Computed values

AgAu5Zn2 (Immm, #71) / r²SCAN / maximum ρλ over the transport axes: 11.1 ×10⁻¹⁶ Ω m²
ordered Rb0.5Na0.5ZnAs (P-3m1, #164) / PET-OMat-S (machine-learned potential) / lowest zone-center optical phonon frequency (negative if imaginary): 44.56 cm-1 / isotropic average of the lattice thermal conductivity tensor at 300 K: 1.792 W/m·K / lattice contribution to the thermal conductivity normal to the c axis at 300 K: 2.430 W/m·K / c-axis phonon thermal conductivity κph at T = 300 K: 0.517 W/m·K / κl,avg (300 K, no isotope scattering): 1.808 W/m·K
anti-Ruddlesden–Popper Ca4As2O(101) surface (I4/mmm, #139), CaO termination above Ca, from the bulk band edges / HSE / surface EA: 0.78 eV
HoAgTe2 (P-42_1m, #113), holes in the valence band / HSE / (S²σ/τ)_max at T = 300 K subject to abs(S) ≥ 100 μV/K: 2.6 ×10¹⁰ W/(m K² s) / (S²σ/τ)_max at T = 600 K subject to abs(S) ≥ 100 μV/K: 23 ×10¹⁰ W/(m K² s)
tetragonal stannous oxide, Na–Ga defect pair (Na(Sn)–Ga(Sn)) / r²SCAN / (2-/0) transition level above the valence band: 0.19 eV
AgPSe3 (C2/m, #12), electron transport / r2SCAN+SOC (remark: The undoped crystal's own electrons and holes change the coefficient by 10 μV/K or more up to 10¹⁹ per cm³ at 900 K, and the second set's often at heavier doping and lower temperature too. Those values hang on the gap, and on giving electrons and holes the same relaxation time. r2SCAN usually makes a gap too narrow. HSE06 gives these bands a gap of 1.53 eV) / Seebeck coefficient (1e+18 cm⁻³ doping, 300 K): -557 uV/K / Seebeck coefficient (1e+19 cm⁻³ doping, 300 K): -362 uV/K / Seebeck coefficient (1e+20 cm⁻³ doping, 300 K): -193 uV/K / Seebeck coefficient (1e+21 cm⁻³ doping, 300 K): -80 uV/K
NaBiSnB12C7N12H16 (P1, #1) / r2SCAN+rVV10 / mean atomic volume: 9.9 Å³/atom
Sr5AgGa2 (I4/mcm, #140) / r²SCAN / unscreened free-carrier plasma energy ħω_p: 1.96 eV / lowest unscreened intraband plasma energy over electric-field directions: 1.87 eV / energy of the lowest plasmon mode: 9.64 eV / plasmonic quality factor −ε1/ε2 at 633 nm: 0.40 / fraction of incident sunlight absorbed by an opaque specimen: 41 % / visible light transmittance of a 10 nm film: 37 %
itsiite (Ba2CaSi4B2O14) / r²SCAN / electron Fröhlich coupling constant: 2.94 / electron polaron stabilization energy: 176 meV / e⁻ polaron eff. mass: 1.0 m0 / average ħω_LO: 57 meV
rhombohedral perovskite LAO, Si–Hf defect pair (Si(Al)–Hf(Al)) / PBE0 / pair binding energy (energy released on pairing) for (Hf(Al)–Si(Al))•• from Hf(Al)• + Si(Al)•: -0.03 eV
U2Rh2Ga (P4/mbm) / rMS-RPBEl / DOS within ~0.2 eV of EF: 2.075 states/eV per atom / spin polarisation in the vicinity of the Fermi level: 50.27 % / largest local magnetic moment (spin contribution): 1.251 μ_B
Cu2MgCr4S8 (R-3m, #166) / r2SCAN shifted to the HSE06 gap / calculated offset of the absorption onset above the band gap: 0.68 eV / direct absorption edge (α = 10 μm⁻¹): 2.20 eV / direct absorption coefficient at 589 nm: 6.6 per μm / ideal solar cell efficiency for a 0.5 μm thick absorber with direct absorption only: 14.4 %
ordered In0.75Al0.25As0.5Sb0.5 (Cmm2, #35) / SevenNet-l3i5 (machine-learned potential) / modulus of rigidity (Hill average): 18.04 GPa / E_VRH: 47.76 GPa / VRH Poisson's ratio: 0.324 / empirical Vickers hardness estimate: 2.724 GPa / longitudinal acoustic velocity (polycrystalline average): 3.690 km s⁻¹ / transverse sound velocity vt of the polycrystalline aggregate: 1.883 km s⁻¹
K2CeHfS4 (P2/m, #10) / HSE / calculated energy band gap: 0.00 eV
BaCaAgF7 (P21/c) / r²SCAN / Ca-site Vzz: 2.07 ×10²¹ V/m² / Ca quadrupolar asymmetry parameter ηQ: 0.36 / Ca quadrupolar coupling magnitude: 2.05 MHz / maximum calcium nuclear quadrupole resonance (NQR) frequency: 0.432 MHz
Cu2CoMn3(PO4)6 (P1, #1) / r2SCAN+U / electron occupation of the 3p subshell per phosphorus atom: 1.0 / normalized first moment of the occupied P 3p projected density of states about the VBM: -5.97 eV / electron occupation of the 2p subshell per oxygen atom: 5.0 / normalized first moment of the occupied O 2p projected density of states about the VBM: -3.81 eV